Simulation summary

r2SCAN run on AgZn2MnS4 (I-42m) finished: electrons per atom (filled shells, Ag 4d) = 9.7, band centre from the Fermi level (filled shells, Ag 4d) = -3.46 eV, electrons per atom (filled shells, Zn 3d) = 10, band centre from the Fermi level (filled shells, Zn 3d) = -6.64 eV, electrons per atom (filled shells, Mn 3d) = 5.3, band centre from the Fermi level (filled shells, Mn 3d) = -2.89 eV
r2SCAN run on Fe6IrSi (P4/mmm) finished: electrons per atom (filled shells, Fe 3d) = 6.7, band centre from the Fermi level (filled shells, Fe 3d) = -2.79 eV, electrons per atom (filled shells, Ir 5d) = 8.1, band centre from the Fermi level (filled shells, Ir 5d) = -3.60 eV, electrons per atom (filled shells, Si 3p) = 3.3, band centre from the Fermi level (filled shells, Si 3p) = -4.68 eV
r2SCAN run on Zr6MnAs2 (P-62m) finished: electrons per atom (filled shells, Zr 4d) = 3.1, band centre from the Fermi level (filled shells, Zr 4d) = -1.70 eV, electrons per atom (filled shells, Mn 3d) = 5.7, band centre from the Fermi level (filled shells, Mn 3d) = -2.40 eV, electrons per atom (filled shells, As 4s) = 1.5, band centre from the Fermi level (filled shells, As 4s) = -11.63 eV
r2SCAN run on Tm6Ni2Ga (Immm) finished: electrons per atom (filled shells, Tm 5d) = 2.1, band centre from the Fermi level (filled shells, Tm 5d) = -1.71 eV, electrons per atom (filled shells, Ni 3d) = 8.8, band centre from the Fermi level (filled shells, Ni 3d) = -2.21 eV, electrons per atom (filled shells, Ga 4s) = 1.2, band centre from the Fermi level (filled shells, Ga 4s) = -6.38 eV
r2SCAN run on Y2Ni2Sb (P4/mbm) finished: electrons per atom (filled shells, Sb 5p) = 3.8, band centre from the Fermi level (filled shells, Sb 5p) = -3.42 eV
r2SCAN run on Rb2KNaPb4 (Cmcm) finished: electrons per atom (filled shells, Rb 4p) = 6.0, band centre from the valence band top (filled shells, Rb 4p) = -12.96 eV, electrons per atom (filled shells, K 3p) = 6.0, band centre from the valence band top (filled shells, K 3p) = -15.87 eV, electrons per atom (filled shells, Pb 6s) = 1.7, band centre from the valence band top (filled shells, Pb 6s) = -8.09 eV
r2SCAN run on NbRu3Ga2 (P4/mmm) finished: electrons per atom (filled shells, Nb 4d) = 3.9, band centre from the Fermi level (filled shells, Nb 4d) = -3.53 eV, electrons per atom (filled shells, Ru 4d) = 7.4, band centre from the Fermi level (filled shells, Ru 4d) = -2.56 eV, electrons per atom (filled shells, Ga 4s) = 1.0, band centre from the Fermi level (filled shells, Ga 4s) = -7.53 eV
r²SCAN+rVV10 run on C26H30O19 (C2) finished: electrons per atom (filled shells, C 2p) = 2.5, band centre from the valence band top (filled shells, C 2p) = -5.80 eV, electrons per atom (filled shells, H 1s) = 0.5, band centre from the valence band top (filled shells, H 1s) = -6.35 eV, electrons per atom (filled shells, O 2p) = 4.6, band centre from the valence band top (filled shells, O 2p) = -4.65 eV
r²SCAN+U run on sidorenkite (Na3Mn(CO3)(PO4)) finished: electrons per atom (filled shells, O 2p) = 5.0, band centre from the valence band top (filled shells, O 2p) = -3.89 eV
r2SCAN run on SrRuO3 (Cmmm) finished: electrons per atom (filled shells, Ru 4d) = 6.0, band centre from the Fermi level (filled shells, Ru 4d) = -4.26 eV, electrons per atom (filled shells, O 2p) = 5.0, band centre from the Fermi level (filled shells, O 2p) = -4.37 eV
r2SCAN run on Sc2Fe5SiB2 (Pbam) finished: electrons per atom (filled shells, Sc 3d) = 2.0, band centre from the Fermi level (filled shells, Sc 3d) = -2.32 eV, electrons per atom (filled shells, Fe 3d) = 6.9, band centre from the Fermi level (filled shells, Fe 3d) = -2.26 eV, electrons per atom (filled shells, Si 3p) = 3.1, band centre from the Fermi level (filled shells, Si 3p) = -4.11 eV
r²SCAN+rVV10 run on La3As2O (Pnma) finished: electrons per atom (filled shells, As 4p) = 3.8, band centre from the Fermi level (filled shells, As 4p) = -2.60 eV, electrons per atom (filled shells, O 2p) = 4.6, band centre from the Fermi level (filled shells, O 2p) = -5.17 eV
r2SCAN run on NbCuGe (P4/nmm) finished: electrons per atom (filled shells, Nb 4d) = 4.4, band centre from the Fermi level (filled shells, Nb 4d) = -2.60 eV, electrons per atom (filled shells, Cu 3d) = 9.7, band centre from the Fermi level (filled shells, Cu 3d) = -3.88 eV, electrons per atom (filled shells, Ge 4s) = 1.3, band centre from the Fermi level (filled shells, Ge 4s) = -10.07 eV
r2SCAN run on YHfGe (I4/mmm) finished: electrons per atom (filled shells, Y 4d) = 2.0, band centre from the Fermi level (filled shells, Y 4d) = -1.84 eV, electrons per atom (filled shells, Hf 5d) = 3.0, band centre from the Fermi level (filled shells, Hf 5d) = -1.85 eV, electrons per atom (filled shells, Ge 4s) = 1.3, band centre from the Fermi level (filled shells, Ge 4s) = -8.72 eV
r2SCAN run on SrSc4Zn5 (P4/mmm) finished: electrons per atom (filled shells, Sc 3d) = 2.2, band centre from the Fermi level (filled shells, Sc 3d) = -1.52 eV, electrons per atom (filled shells, Zn 3d) = 9.9, band centre from the Fermi level (filled shells, Zn 3d) = -7.22 eV
r2SCAN run on CoPdPt (C2/m) finished: electrons per atom (filled shells, Co 3d) = 7.6, band centre from the Fermi level (filled shells, Co 3d) = -2.76 eV, electrons per atom (filled shells, Pd 4d) = 9.3, band centre from the Fermi level (filled shells, Pd 4d) = -3.07 eV, electrons per atom (filled shells, Pt 5d) = 9.0, band centre from the Fermi level (filled shells, Pt 5d) = -3.49 eV
r²SCAN+rVV10 run on K2BaHgSb2 (Pmc2_1) finished: electrons per atom (filled shells, Sb 5s) = 1.8, band centre from the valence band top (filled shells, Sb 5s) = -8.46 eV, electrons per atom (filled shells, Sb 5p) = 4.6, band centre from the valence band top (filled shells, Sb 5p) = -1.30 eV
r2SCAN run on Mn3Pd12Ga (P4/mmm) finished: electrons per atom (filled shells, Mn 3d) = 5.4, band centre from the Fermi level (filled shells, Mn 3d) = -2.89 eV, electrons per atom (filled shells, Pd 4d) = 9.3, band centre from the Fermi level (filled shells, Pd 4d) = -2.71 eV, electrons per atom (filled shells, Ga 4s) = 1.2, band centre from the Fermi level (filled shells, Ga 4s) = -6.48 eV
r2SCAN run on Sr2Mo2N5 (Pmm2) finished: electrons per atom (filled shells, Mo 4d) = 4.0, band centre from the Fermi level (filled shells, Mo 4d) = -5.05 eV, electrons per atom (filled shells, N 2p) = 4.2, band centre from the Fermi level (filled shells, N 2p) = -4.01 eV
r2SCAN run on PtAu(SO4)2 (C2/m) finished: electrons per atom (filled shells, O 2p) = 4.8, band centre from the valence band top (filled shells, O 2p) = -4.69 eV
r2SCAN run on ScMoO4F (C2/m) finished: electrons per atom (filled shells, Sc 3d) = 1.1, band centre from the valence band top (filled shells, Sc 3d) = -2.73 eV, electrons per atom (filled shells, Mo 4d) = 3.4, band centre from the valence band top (filled shells, Mo 4d) = -3.48 eV, electrons per atom (filled shells, O 2p) = 4.8, band centre from the valence band top (filled shells, O 2p) = -1.75 eV
r2SCAN run on Ca2Pt3CuAs4 (P-4m2) finished: electrons per atom (filled shells, Pt 5d) = 9.0, band centre from the Fermi level (filled shells, Pt 5d) = -3.86 eV, electrons per atom (filled shells, Cu 3d) = 9.8, band centre from the Fermi level (filled shells, Cu 3d) = -2.97 eV, electrons per atom (filled shells, As 4s) = 1.7, band centre from the Fermi level (filled shells, As 4s) = -11.57 eV
r2SCAN run on Au5Ga2Bi2 (P-1) finished: electrons per atom (filled shells, Bi 6s) = 1.9, band centre from the Fermi level (filled shells, Bi 6s) = -10.98 eV, electrons per atom (filled shells, Bi 6p) = 3.1, band centre from the Fermi level (filled shells, Bi 6p) = -2.83 eV
r2SCAN run on IrCu2Zn (P4/mmm) finished: electrons per atom (filled shells, Ir 5d) = 8.5, band centre from the Fermi level (filled shells, Ir 5d) = -2.52 eV, electrons per atom (filled shells, Cu 3d) = 9.7, band centre from the Fermi level (filled shells, Cu 3d) = -2.81 eV, electrons per atom (filled shells, Zn 3d) = 10, band centre from the Fermi level (filled shells, Zn 3d) = -7.28 eV
r²SCAN+rVV10 run on V2PTe2 (R-3m) finished: electrons per atom (filled shells, Te 5p) = 4.2, band centre from the Fermi level (filled shells, Te 5p) = -2.64 eV
r2SCAN run on Fe2Ni5Rh5 (C2/m) finished: electrons per atom (filled shells, Fe 3d) = 6.5, band centre from the Fermi level (filled shells, Fe 3d) = -3.45 eV, electrons per atom (filled shells, Ni 3d) = 8.7, band centre from the Fermi level (filled shells, Ni 3d) = -2.16 eV, electrons per atom (filled shells, Rh 4d) = 8.3, band centre from the Fermi level (filled shells, Rh 4d) = -2.94 eV
r2SCAN run on RhPtAu2 (P4mm) finished: electrons per atom (filled shells, Rh 4d) = 8.2, band centre from the Fermi level (filled shells, Rh 4d) = -2.53 eV, electrons per atom (filled shells, Pt 5d) = 9.0, band centre from the Fermi level (filled shells, Pt 5d) = -3.26 eV, electrons per atom (filled shells, Au 5d) = 9.7, band centre from the Fermi level (filled shells, Au 5d) = -4.25 eV
r2SCAN run on Bi4V2O11 (P21) finished: electrons per atom (filled shells, O 2p) = 4.9, band centre from the valence band top (filled shells, O 2p) = -2.39 eV
r²SCAN+U+rVV10 run on MnPaBr6 (R-3) finished: electrons per atom (filled shells, Mn 3d) = 5.2, band centre from the valence band top (filled shells, Mn 3d) = -4.95 eV, electrons per atom (filled shells, Pa 6d) = 2.2, electrons per atom (filled shells, Pa 5f) = 1.8, band centre from the valence band top (filled shells, Pa 5f) = -1.17 eV, electrons per atom (filled shells, Br 4p) = 5.3
r2SCAN run on Mg2Zr3PdPt2Al (Amm2) finished: electrons per atom (filled shells, Zr 4d) = 3.1, band centre from the Fermi level (filled shells, Zr 4d) = -2.35 eV, electrons per atom (filled shells, Pd 4d) = 9.4, band centre from the Fermi level (filled shells, Pd 4d) = -3.89 eV, electrons per atom (filled shells, Pt 5d) = 8.9, band centre from the Fermi level (filled shells, Pt 5d) = -4.10 eV
r2SCAN run on Rh2MnIn (P4/mmm) finished: electrons per atom (filled shells, Rh 4d) = 8.5, band centre from the Fermi level (filled shells, Rh 4d) = -2.18 eV, electrons per atom (filled shells, Mn 3d) = 5.5, band centre from the Fermi level (filled shells, Mn 3d) = -2.48 eV, electrons per atom (filled shells, In 5s) = 1.0, band centre from the Fermi level (filled shells, In 5s) = -6.48 eV
r2SCAN run on Hf4AlC2Sb (P-6m2) finished: electrons per atom (filled shells, Hf 5d) = 3.0, electrons per atom (filled shells, Al 3p) = 2.2, band centre from the Fermi level (filled shells, Al 3p) = -2.26 eV, electrons per atom (filled shells, C 2p) = 3.3, band centre from the Fermi level (filled shells, C 2p) = -3.73 eV, electrons per atom (filled shells, Sb 5s) = 1.5